Calculations on the Cu host with K solute at T = 700 K with r2SCAN yield a segregation free energy at grain boundaries (ΔF<sub>seg</sub>) of -1.81 eV, a segregation energy at the most favourable site of -1.99 eV and a solute misfit volume of 16.7 Å³.
With r2SCAN, we obtain for Mg<sub>2</sub>Ir<sub>2</sub>Ge (Immm, No. 71) a C<sub>11</sub> of 249 GPa, a C<sub>12</sub> of 141 GPa, a C<sub>13</sub> of 89.2 GPa, a C<sub>22</sub> of 341 GPa, a C<sub>23</sub> of 62.9 GPa and a C<sub>33</sub> of 135 GPa.
Calculations on cubic calcium metasilicate perovskite (Pm-3m, No. 221) with HISS yield a bulk modulus of 260 GPa. As measured, CaSiO3 (Pm-3m) has a bulk modulus of 232 GPa (cubic perovskite, extrapolated to zero pressure, with K' = 4.8, multiple-anvil P-V-T).
Calculations on Fe<sub>6</sub>Ge<sub>2</sub>C (P4/mmm, No. 123) with r2SCAN+SOC yield a μ<sub>orb</sub> of C (spins ∥ a) of -0.002 μ_B.
Calculations on CdHfN<sub>2</sub> (P3m1, No. 156) with r2SCAN yield a cell volume per atom of 13.6 Å³/atom.
With HSE06+SOC, we obtain for Sn5Se7 (C2/m) a Seebeck coefficient S (undoped, DOS scattering, 600 K) of 36 uV/K and a Seebeck coefficient S (undoped, DOS scattering, 900 K) of 43 uV/K.
Calculations on Hg<sub>2</sub>Zn<sub>2</sub>STe<sub>3</sub> (Pmmm, No. 47) (lattice fixed to that of Hg<sub>2</sub>Sn<sub>2</sub>STe<sub>3</sub>) with PBEsol yield an electronic density of states near the Fermi level (within about 0.2 eV) of 0.394 states/eV per atom.
Calculations on potassium nickel trichloride (P6<sub>3</sub>cm, No. 185) with r2SCAN+U yield a phonon cutoff frequency of 290 1/cm, an average phonon frequency of 149 1/cm, a Debye temp. (from avg. phonon frequency) of 286 K, a widest gap in the phonon density of states of 0 1/cm, a ZPVE of 27.7 meV atom⁻¹ and a c<sub>v</sub> at 298 K of 0.580 J/g·K.
Calculations on Zn<sub>In</sub> (site 4 of 4) in In<sub>4</sub>Au<sub>3</sub>SnBi (P3m1, No. 156) (sublattice concentration 1/16) with PBEsol yield a substitutional energy of 0.29 eV.
Calculations on silver hexafluoroarsenate (R-3, No. 148) with r2SCAN yield a Fröhlich coupling constant α for electrons of 4.28, an electron polaron binding energy E<sub>p</sub> of 147 meV, an electron-polaron mass m<sub>pol</sub> of 1.8 m_0, a hole–LO-phonon Fröhlich coupling α<sub>h</sub> of 26.4 and a ⟨ħω_LO⟩ of 32 meV.
With r2SCAN+rVV10, we obtain for YCuZn (C2/m, No. 12) a formation energy of -0.35 eV atom⁻¹.
Calculations on the (010) CuSnBiTe<sub>3</sub> surface (P2<sub>1</sub>/m, No. 11) (film thickness 8.5 Å) with PBEsol yield a surface EA of 3.98 eV.